Calculated properties

r2SCAN predicts that Sn substituting for In (site 4 of 5) in In5AlN6 (P3m1) (6.67% Sn) has a calculated energy separation between the highest filled and lowest empty states of 0.000 eV.
PBE predicts that a tin atom occupying an indium lattice site in chalcopyrite CuInSe2 (No. 122) (12.5% Sn substitution) has a calculated energy separation between the highest filled and lowest empty states of 0.000 eV.
r2SCAN gives a neutral Pb-on-Te antisite (next to 5 Pb and 1 Sn) in SnPbTe2 (P4/nmm) (32-atom cell) (remark: doubtful: the moment doesn't fit the electron count, so bands are partly filled on this k-mesh) a calculated energy separation between the highest filled and lowest empty states of 0.000 eV.
PBE gives the neutral silicon vacancy (site 1 of 3) in ordered Ge0.75Si0.25 (No. 156) (cell size N_atoms = 36) a calculated energy separation between the highest filled and lowest empty states of 0.000 eV.
HSE06@PBE gives neutral interstitial silicon in Pb6SiO8 (No. 186) (cell size N_atoms = 30) a calculated energy separation between the highest filled and lowest empty states of 0.984 eV.
revTPSS gives an antimony atom occupying a selenium lattice site (site 1 of 3) in ordered HfS0.5Se1.5 (No. 6) (1 out of 12) a calculated energy separation between the highest filled and lowest empty states of 0.000 eV.
optB88-vdW predicts that neutral interstitial aluminum in CuAu-ordered Al0.5In0.5As (+2.4% biaxial epitaxial strain on (001) (ordered-phase indexing), 32-atom simulation cell) has a calculated energy separation between the highest filled and lowest empty states of 0.000 eV.